Computed values

Formula  Symmetry  experiment  Functional  Result
V5Mo4Zn  P4/mmm  -  r2SCAN  energy above hull 34 meV/atom; cohesive energy 4.83 eV/atom; states at Fermi level 0.68 per eV per atom; unenhanced Sommerfeld coefficient 15.9 mJ/(mol K²); density 8.22 g/cm³
Ag6(BO4)(SO4)  I4_1/amd  -  r2SCAN  energy above hull 0.0 meV/atom; cohesive energy 3.99 eV/atom; states at Fermi level 0.28 per eV per atom; unenhanced Sommerfeld coefficient 10.4 mJ/(mol K²); density 6.74 g/cm³
Zr2V3Rh  R-3m  -  r2SCAN  energy above hull 0.0 meV/atom; cohesive energy 5.47 eV/atom; states at Fermi level 0.48 per eV per atom; unenhanced Sommerfeld coefficient 6.84 mJ/(mol K²); density 7.36 g/cm³
ZnGa6Sn  P-1  -  r2SCAN  energy above hull 115 meV/atom; cohesive energy 2.61 eV/atom; states at Fermi level 0.33 per eV per atom; unenhanced Sommerfeld coefficient 6.16 mJ/(mol K²); density 6.50 g/cm³; formation energy with spin-orbit coupling 0.116 eV/atom
Ba2AuHfSe5  Cmc2_1  -  r2SCAN+rVV10  energy above hull 77 meV/atom; cohesive energy 4.72 eV/atom; states at Fermi level 0.18 per eV per atom; unenhanced Sommerfeld coefficient 3.96 mJ/(mol K²); density 6.90 g/cm³; formation energy with spin-orbit coupling -1.561 eV/atom
AmPt  Cmcm  -  r2SCAN  energy above hull 0.0 meV/atom; cohesive energy 5.00 eV/atom; states at Fermi level 1.28 per eV per atom; unenhanced Sommerfeld coefficient 6.06 mJ/(mol K²); density 15.43 g/cm³; formation energy with spin-orbit coupling -1.032 eV/atom
KPbMn2Br8  P-3  -  r2SCAN+U+rVV10  energy above hull 123 meV/atom; states at Fermi level 0.15 per eV per atom; unenhanced Sommerfeld coefficient 4.2 mJ/(mol K²); density 4.20 g/cm³; formation energy with spin-orbit coupling -1.093 eV/atom
La2MgRh3Ge4  P-4m2  -  r2SCAN  energy above hull 56 meV/atom; cohesive energy 4.97 eV/atom; states at Fermi level 0.59 per eV per atom; unenhanced Sommerfeld coefficient 14.0 mJ/(mol K²); density 7.70 g/cm³
Ba6As3O  Cmc2_1  -  r2SCAN+rVV10  energy above hull 73 meV/atom; cohesive energy 4.07 eV/atom; states at Fermi level 0.27 per eV per atom; unenhanced Sommerfeld coefficient 6.3 mJ/(mol K²); density 4.64 g/cm³
SrCaSnN  Cmcm  -  r2SCAN  energy above hull 38 meV/atom; cohesive energy 3.80 eV/atom; states at Fermi level 0.15 per eV per atom; unenhanced Sommerfeld coefficient 1.44 mJ/(mol K²); density 4.54 g/cm³; formation energy with spin-orbit coupling -0.817 eV/atom
Fe2PtAl  P4/mmm  -  r2SCAN  energy above hull 85 meV/atom; cohesive energy 5.12 eV/atom; states at Fermi level 0.55 per eV per atom; unenhanced Sommerfeld coefficient 5.16 mJ/(mol K²); density 10.45 g/cm³; formation energy with spin-orbit coupling -0.464 eV/atom
YbAu4  I4/m  -  r2SCAN  energy above hull 1 meV/atom; cohesive energy 3.70 eV/atom; states at Fermi level 0.95 per eV per atom; unenhanced Sommerfeld coefficient 11.20 mJ/(mol K²); density 16.74 g/cm³; formation energy with spin-orbit coupling -0.564 eV/atom
MnNi4Cu3  P2/c  -  r2SCAN  energy above hull 89 meV/atom; cohesive energy 4.20 eV/atom; states at Fermi level 0.77 per eV per atom; unenhanced Sommerfeld coefficient 14.56 mJ/(mol K²); density 8.89 g/cm³
Mg4Cu3Ag  P4/mmm  -  r2SCAN  energy above hull 49 meV/atom; cohesive energy 2.76 eV/atom; states at Fermi level 0.29 per eV per atom; unenhanced Sommerfeld coefficient 5.44 mJ/(mol K²); density 5.16 g/cm³
Mg3In7  C2/m  -  r2SCAN  energy above hull 18 meV/atom; cohesive energy 2.27 eV/atom; states at Fermi level 0.37 per eV per atom; unenhanced Sommerfeld coefficient 8.7 mJ/(mol K²); density 6.07 g/cm³
Pd5B2  C2/c  density = 10.684 g/cm³ (X-ray)  r2SCAN  energy above hull 8 meV/atom; cohesive energy 4.96 eV/atom; states at Fermi level 0.31 per eV per atom; unenhanced Sommerfeld coefficient 5.18 mJ/(mol K²); density 10.58 g/cm³
Zr6PtGe2  P-62m  -  r2SCAN  energy above hull 49 meV/atom; cohesive energy 6.05 eV/atom; states at Fermi level 0.88 per eV per atom; unenhanced Sommerfeld coefficient 18.72 mJ/(mol K²); density 8.03 g/cm³; formation energy with spin-orbit coupling -0.768 eV/atom
LaScMnGe2  I-4m2  -  r2SCAN  energy above hull 33 meV/atom; cohesive energy 4.57 eV/atom; states at Fermi level 0.12 per eV per atom; unenhanced Sommerfeld coefficient 1.40 mJ/(mol K²); density 5.85 g/cm³
Mg2Sb  I4/mmm  -  r2SCAN  energy above hull 75 meV/atom; cohesive energy 2.35 eV/atom; states at Fermi level 0.20 per eV per atom; unenhanced Sommerfeld coefficient 1.41 mJ/(mol K²); density 4.03 g/cm³; formation energy with spin-orbit coupling -0.356 eV/atom
MgPt2Au  I4/mmm  -  r2SCAN  energy above hull 77 meV/atom; cohesive energy 4.62 eV/atom; states at Fermi level 0.39 per eV per atom; unenhanced Sommerfeld coefficient 3.68 mJ/(mol K²); density 15.9 g/cm³; formation energy with spin-orbit coupling -0.482 eV/atom
Hf2ZrNi4As4  Pm  -  r2SCAN  energy above hull 18 meV/atom; cohesive energy 5.22 eV/atom; states at Fermi level 0.16 per eV per atom; unenhanced Sommerfeld coefficient 4.2 mJ/(mol K²); density 9.32 g/cm³; formation energy with spin-orbit coupling -0.810 eV/atom
La2CuAg  P4/mmm  -  r2SCAN  energy above hull 29 meV/atom; cohesive energy 3.84 eV/atom; states at Fermi level 0.83 per eV per atom; unenhanced Sommerfeld coefficient 7.80 mJ/(mol K²); density 7.20 g/cm³
MgGa2Sn2  P4/mbm  -  r2SCAN  energy above hull 178 meV/atom; cohesive energy 2.70 eV/atom; states at Fermi level 0.40 per eV per atom; unenhanced Sommerfeld coefficient 4.65 mJ/(mol K²); density 5.93 g/cm³; formation energy with spin-orbit coupling 0.088 eV/atom
La4BiTe3  R-3m  -  r2SCAN+rVV10  energy above hull 4 meV/atom; cohesive energy 5.09 eV/atom; states at Fermi level 0.58 per eV per atom; unenhanced Sommerfeld coefficient 10.88 mJ/(mol K²); density 6.93 g/cm³; formation energy with spin-orbit coupling -1.707 eV/atom
Y4RuGa12  Im-3m  -  r2SCAN  energy above hull 30 meV/atom; cohesive energy 3.96 eV/atom; states at Fermi level 0.43 per eV per atom; unenhanced Sommerfeld coefficient 17.3 mJ/(mol K²); density 6.83 g/cm³
SrMg2AuZn  I4mm  -  r2SCAN  energy above hull 25 meV/atom; cohesive energy 2.45 eV/atom; states at Fermi level 0.56 per eV per atom; unenhanced Sommerfeld coefficient 6.55 mJ/(mol K²); density 5.57 g/cm³; formation energy with spin-orbit coupling -0.438 eV/atom
Co5Ge3  Cmcm  -  r2SCAN  energy above hull 127 meV/atom; cohesive energy 4.36 eV/atom; states at Fermi level 0.14 per eV per atom; unenhanced Sommerfeld coefficient 2.56 mJ/(mol K²); density 8.64 g/cm³
TaV6Ru5  Immm  -  r2SCAN  energy above hull 81 meV/atom; cohesive energy 5.92 eV/atom; states at Fermi level 0.92 per eV per atom; unenhanced Sommerfeld coefficient 26.0 mJ/(mol K²); density 10.04 g/cm³; formation energy with spin-orbit coupling -0.299 eV/atom
Ni6GeSi  P4/mmm  -  r2SCAN  energy above hull 0.0 meV/atom; cohesive energy 4.90 eV/atom; states at Fermi level 0.52 per eV per atom; unenhanced Sommerfeld coefficient 9.84 mJ/(mol K²); density 8.78 g/cm³
CaAu2Sn3  C2/m  -  r2SCAN  energy above hull 55 meV/atom; cohesive energy 3.51 eV/atom; states at Fermi level 0.37 per eV per atom; unenhanced Sommerfeld coefficient 5.28 mJ/(mol K²); density 8.95 g/cm³; formation energy with spin-orbit coupling -0.405 eV/atom
La3Rh2Al9  Immm  -  r2SCAN  energy above hull 77 meV/atom; cohesive energy 4.58 eV/atom; states at Fermi level 0.40 per eV per atom; unenhanced Sommerfeld coefficient 13.2 mJ/(mol K²); density 5.13 g/cm³
Ni2Pd9Bi  P4/mmm  -  r2SCAN  energy above hull 56 meV/atom; cohesive energy 4.09 eV/atom; unenhanced Sommerfeld coefficient 25.0 mJ/(mol K²); density 11.71 g/cm³; formation energy with spin-orbit coupling -0.032 eV/atom